Simulation summary

Q: What does PET-OMAD-S (machine-learned potential) give for HfRh$_5$ [Cmmm, no. 65] (-1% isotropic strain within the (001) plane)?
A: The atomic volume is 14 Å^3/atom.

Task: estimate the DFT-r2SCAN result for La3Ni [P21/m].
Answer: atomic volume 31 Å^3/atom

Task: estimate the DFT-r2SCAN result for CaLaAgF$_6$ [P3, no. 143].
Answer: atomic volume 14 Å^3/atom

Task: estimate the DFT-r2SCAN result for SrPt$_2$Cu$_3$ [P6/mmm, no. 191].
Answer: atomic volume 17 Å^3/atom

Task: estimate the AM05 result for In$_2$NAs [P3m1, no. 156].
Answer: atomic volume 21 Å^3/atom

Task: estimate the DFT-r2SCAN result for W2OsC [R-3m].
Answer: atomic volume 13 Å^3/atom

Q: What does DFT-r2SCAN give for Hf$_2$Zr$_3$TiN$_6$ [C2/m, no. 12]?
A: The atomic volume is 12 Å^3/atom.

Task: estimate the PET-OMat-S (machine-learned potential) result for NbMoB [Cmcm].
Answer: atomic volume 13 Å^3/atom

Q: What does DFT-HSE06 give for Na$_4$MgIn$_2$TiS$_8$ [C2/m, no. 12]?
A: The atomic volume is 20 Å^3/atom.

Task: estimate the DFT-r2SCAN result for Ba$_2$Mg$_3$Ga$_2$ [C2/m, no. 12].
Answer: atomic volume 30 Å^3/atom

Q: What does DFT-r2SCAN give for Co2Fe3Se13 [C2/c]?
A: The atomic volume is 18 Å^3/atom.

Task: estimate the DFT-r2SCAN result for Cs4Hg3ZnGa4Te12 [C2/c].
Answer: atomic volume 38 Å^3/atom

Task: estimate the DFT-PBEsol result for AuCNS [R3m, no. 160].
Answer: atomic volume 21 Å^3/atom

Q: What does PBEsol+D3(BJ) give for Li$_2$BaS$_2$ [I4/mmm, no. 139]?
A: The atomic volume is 19 Å^3/atom.

Task: estimate the DFT-r2SCAN result for BaScPd [P4/nmm, no. 129].
Answer: atomic volume 33 Å^3/atom

Q: What does DFT-PBEsol give for ordered NbAs$_{0.75}$P$_{0.25}$ [C2, no. 5]?
A: The atomic volume is 17 Å^3/atom.